DFT results

[PBEsol] cadmium tin selenide CdSn₄Se₅ (No. 166): ΔEf = -0.45 eV/atom
[r2SCAN+rVV10] GdFeSc30Te16Se32 (Fmm2): ΔEf = -1.71 eV/atom
[MS-PBEl] MgGa₂O₃Se (No. 1): ΔEf = -1.68 eV/atom
[PBEsol] strontium zinc iodide Sr₂ZnI₆ (No. 12) (remark: doubtful: it includes the strain energy of another functional's geometry): ΔEf = -1.46 eV/atom
[r2SCAN+rVV10] Ba(SCN)₂ (No. 15): ΔEf = -0.60 eV/atom
[LDA] FeRhO4 (I41md) (remark: doubtful: it includes the strain energy of another functional's geometry): ΔEf = -1.48 eV/atom
[r2SCAN] La2Ir4CuGa3 (P-4m2): ΔEf = -0.69 eV/atom
[r2SCAN] BaPbAc₂Ni₂Ru₂O₁₂ (No. 148): ΔEf = -2.09 eV/atom
[r2SCAN+rVV10] zirconium telluride Zr₅Te₆ (No. 164): ΔEf = -1.06 eV/atom
[PET-OMat-S (machine-learned potential)] CuAgIn2Te4 (Pm), 1 + 1 superlattice: ΔEf = -0.25 eV/atom
[r2SCAN] titanium tin oxide TiSn₄O₁₀ (No. 136): ΔEf = -2.14 eV/atom
[r2SCAN] Ti₂Ni₂PtCuAl₂ (No. 115): ΔEf = -0.66 eV/atom
[HSE06] Cu₄Ge₂Se₃S₃ (No. 6) (remark: doubtful: it includes the strain energy of another functional's geometry): ΔEf = -0.12 eV/atom
[r2SCAN+U] sodium manganese oxide Na₈Mn₄O₁₁ (No. 1): ΔEf = -1.90 eV/atom
[r2SCAN] calcium aluminum germanide Ca₃Al₂Ge₃ (No. 63): ΔEf = -0.57 eV/atom
[SCAN] intermetallic Hf₂PdAl₃ (No. 166): ΔEf = -0.71 eV/atom
[r2SCAN] yttrium iridium germanide Y₂Ir₃Ge (No. 194): ΔEf = -0.89 eV/atom
[PET-OMat-S+D3(BJ) (machine-learned potential)] indium gallium arsenide In₃GaAs₄ (No. 156): ΔEf = -0.17 eV/atom
[r2SCAN] K₂WO₂(P₂O₇) (No. 15): ΔEf = -2.43 eV/atom
[r2SCAN] TlSc₈Se₃S₉ (No. 6): ΔEf = -2.03 eV/atom
[r2SCAN] intermetallic MoIr (No. 123): ΔEf = -0.32 eV/atom
[PBEsol] TaNbAs2 (Pc): ΔEf = -0.68 eV/atom
[r2SCAN] strontium magnesium zinc germanide Sr₂Mg₃ZnGe₄ (No. 115): ΔEf = -0.44 eV/atom
[r2SCAN] FeNi₄GeTe₂ (No. 160): ΔEf = -0.13 eV/atom
[PBEsol] BiHf5N4 (C2/m): ΔEf = -1.30 eV/atom
[r2SCAN] manganese cobalt silicide Mn₂Co₃Si (No. 194): ΔEf = -0.29 eV/atom
[r2SCAN+U+rVV10] cesium calcium cobalt chloride Cs₂CaCoCl₆ (No. 225): ΔEf = -2.11 eV/atom
[r2SCAN] hafnium zirconium titanium nitride Hf₂ZrTiN (No. 123): ΔEf = -0.76 eV/atom
[r2SCAN+rVV10] Cu₀.₁₂₅Ag₀.₈₇₅InSe₂ (No. 122), random alloy: ΔEf = -0.50 eV/atom
[LDA] PdGeTe₃ (No. 12) (remark: doubtful: it includes the strain energy of another functional's geometry): ΔEf = -0.09 eV/atom
[r2SCAN-L] Y₂Ge₂Te₇ (No. 12) (remark: doubtful: it includes the strain energy of another functional's geometry): ΔEf = -0.53 eV/atom
[r2SCAN] Li2Ga2Se3S (C2): ΔEf = -1.09 eV/atom